Simulation summary

Task: estimate the HSE06 result for MgCd$_{3}$Te$_{4}$ in P3m1, trigonal.
Answer: volume of the conventional unit cell (8 atoms) 279.5 Å³

Q: What does r2SCAN give for Hf$_{3}$Nb$_{2}$Ge$_{3}$ in P6$_{3}$/mcm, hexagonal?
A: The volume of the conventional unit cell is 289.8 Å³ and the number of formula units Z is 2.

Task: estimate the HSE03 result for RuNi$_{2}$Cu in P$\bar{6}$m2, hexagonal.
Answer: volume of the conventional unit cell 46.91 Å³ and number of atoms in the cell 4

Task: estimate the PBEsol result for NbZrN2 in P4/mmm.
Answer: volume of the conventional unit cell (Z = 1) 44.51 Å³

Task: estimate the PBEsol result for MgInSnAs in P4mm, tetragonal.
Answer: volume of the conventional unit cell (4 atoms) 93.41 Å³

Task: estimate the r2SCAN result for ZrTiNbAs in Cmcm.
Answer: volume of the conventional unit cell 287.7 Å³ and number of atoms in the cell 16

Q: What does r2SCAN give for Cd₂K₃Pb₂Rb in No. 6?
A: The volume of the conventional unit cell is 319.1 Å³, the number of atoms in the cell is 8 and the volume per atom is 39.89 Å³.

Task: estimate the PET-OMat-S+D3(BJ) (machine-learned potential) result for CsKTeF$_{6}$ in P312, trigonal.
Answer: volume of the conventional unit cell 214.2 Å³ and number of atoms in the cell 9

Q: What does PBEsol give for TaFeIr$_{2}$ in I$\bar{4}$m2, tetragonal (remark: not the ground state)?
A: The volume of the conventional unit cell (8 atoms) is 111.0 Å³ and the volume per atom is 13.87 Å³.

Task: estimate the r2SCAN-L result for CdMg$_{5}$S$_{5}$Se in P3m1, trigonal.
Answer: volume of the conventional unit cell 280.6 Å³ and number of atoms in the cell 12

Task: estimate the r2SCAN+rVV10 result for Y$_{2}$VTe$_{5}$ in P$\bar{1}$, triclinic.
Answer: volume of the conventional unit cell 2026 Å³, number of atoms in the cell 64 and volume per atom 31.66 Å³

Task: estimate the PBE result for Ca$_{3}$Cu$_{2}$O$_{4}$Cl$_{2}$ in I4/mmm, tetragonal.
Answer: volume of the conventional unit cell (Z = 2) 330.1 Å³

Task: estimate the MACE-MPA-0 (machine-learned potential) result for Pb6SnSe7 in I4/mmm.
Answer: volume of the conventional unit cell (Z = 2) 836.0 Å³ and volume per atom 29.86 Å³

Task: estimate the PBEsol result for Ti$_{4}$P$_{3}$S in P$\bar{6}$m2, hexagonal.
Answer: volume of the conventional unit cell 120.6 Å³ and number of atoms in the cell 8

Q: What does vdW-DF2 give for IrNiPd4 in Amm2?
A: The volume of the conventional unit cell (12 atoms) is 193.3 Å³.

Task: estimate the SCAN+rVV10 result for In$_{2}$B$_{3}$P$_{2}$Sb$_{3}$ in Imm2, orthorhombic.
Answer: volume of the conventional unit cell (20 atoms) 431.4 Å³ and volume per atom 21.57 Å³

Q: What does PBEsol give for wurtzite CdTe in P6$_{3}$mc, hexagonal?
A: The volume of the conventional unit cell (Z = 2) is 136.9 Å³.

Q: What does PBE give for LaNiAs in P6$_{3}$/mmc, hexagonal?
A: The volume of the conventional unit cell (Z = 2) is 124.5 Å³.

Task: estimate the LDA result for Au2Pt7 in P-31m.
Answer: volume of the conventional unit cell (9 atoms) 136.6 Å³ and volume per atom 15.17 Å³

Q: What does PET-MAD-S 1.6 (machine-learned potential) give for LuIn$_{2}$Ga in P4/mmm, tetragonal?
A: The volume of the conventional unit cell (Z = 1) is 86.91 Å³.

Q: What does PBEsol give for Rh$_{3}$Co$_{2}$Al$_{5}$ in P2/m, monoclinic?
A: The volume of the conventional unit cell (10 atoms) is 124.2 Å³ and the volume per atom is 12.42 Å³.

Task: estimate the PBEsol result for Ti$_{4}$InSbN$_{2}$ in P$\bar{6}$m2, hexagonal.
Answer: volume of the conventional unit cell 113.5 Å³ and number of formula units Z 1

Q: What does PBEsol give for V$_{2}$ZnN in P6$_{3}$/mmc, hexagonal?
A: The volume of the conventional unit cell (8 atoms) is 90.72 Å³.

Task: estimate the r2SCAN+rVV10 result for AgHgSBr in Pmma, orthorhombic.
Answer: volume of the conventional unit cell (Z = 2) 211.4 Å³ and volume per atom 26.42 Å³

Q: What does r2SCAN give for Ti$_{5}$Ir in Cmmm, orthorhombic?
A: The volume of the conventional unit cell (Z = 2) is 194.6 Å³.

Q: What does HSE03 give for W4Pd in Fmmm?
A: The volume of the conventional unit cell is 311.4 Å³ and the number of atoms in the cell is 20.

Q: What does r2SCAN give for half-Heusler MnPtSb?
A: The volume of the conventional unit cell (12 atoms) is 239.8 Å³.

Task: estimate the r2SCAN+rVV10 result for HfPdCo in I4mm.
Answer: volume of the conventional unit cell (6 atoms) 93.28 Å³

Task: estimate the r2SCAN result for Ni$_{2}$Al$_{2}$Si in P3m1, trigonal.
Answer: volume of the conventional unit cell 64.50 Å³ and number of atoms in the cell 5

Task: estimate the r2SCAN result for CoRh$_{2}$ in Immm, orthorhombic.
Answer: volume of the conventional unit cell (Z = 2) 79.32 Å³

Q: What does r2SCAN give for Cd$_{6}$PAs$_{3}$ in R$\bar{3}$m, rhombohedral?
A: The volume of the conventional unit cell (hexagonal axes) is 761.4 Å³ and the number of formula units Z is 3.

Q: What does r2SCAN give for BaPbTi2O6 in P4/mmm?
A: The volume of the conventional unit cell is 125.0 Å³, the number of formula units Z is 1 and the volume per atom is 12.50 Å³.